DFT results

- C10H14N3NaO5S (P-1): r2SCAN+rVV10 shear modulus 10.2 GPa, Young's modulus 26.5 GPa, Poisson ratio 0.30, density 1.64 g/cm³, hydrostatic bulk modulus 18.8 GPa, universal anisotropy index 3.9
- Fe2RhI8 (Cm): r2SCAN+U+rVV10 mean Bader basin volume (Fe) 14.8 Å³, mean Bader basin volume (Rh) 16.6 Å³, mean Bader basin volume (I) 44.1 Å³
- Mg8RuIn2 (Immm): DFT-r2SCAN volume 21.2 Å³/atom
- Ag2GaAlTe4 (I-4), negative charge carriers (e⁻): HSE06 + spin-orbit coupling highest power factor over relaxation time (with a coefficient of at least 100 microvolt per K, 300 K) 1.4 ×10¹⁰ W/(m K² s), highest power factor over relaxation time (with a coefficient of at least 100 microvolt per K, 600 K) 12 ×10¹⁰ W/(m K² s)
- Nb5Mo4Mn (P4/mmm): DFT-r2SCAN largest spin moment within a sphere 2.75 μB
- Sn(100) on a TaTe2(20-1) substrate: r2SCAN+rVV10 work of separation 0.56 J/m², shortest distance across 3.29 Å, contact potential -0.87 eV
- Al2Te2Se (Imm2): r2SCAN+rVV10 rms displacement along one axis at 0 K (Al) 0.055 Å, rms displacement along one axis at 0 K (Te) 0.041 Å, rms displacement along one axis at 0 K (Se) 0.050 Å
- Bi2Se2S (R3m), vanadium at the Bi position, site 3a at 0 0 0.2: r2SCAN+rVV10 with HSE06 band edges emission width at 300 K (electron capture at charge +1) 0.31 eV
- Cd7S6Se (R3m): Stillinger-Weber (force field) lowest optical phonon at the zone centre (negative if imaginary) 37.14 cm⁻¹
- LiRh4In3 (I4/mmm): DFT-r2SCAN mean Bader basin volume (Li) 3.2 Å³, mean Bader basin volume (Rh) 19.2 Å³, mean Bader basin volume (In) 15.0 Å³
- CrMnAu2 (I-4m2): DFT-r2SCAN magnetisation 0.021 T, spin polarisation at Fermi level 6 %
- CaH2P4O12 (P21/c): DFT-r2SCAN bulk modulus 37 GPa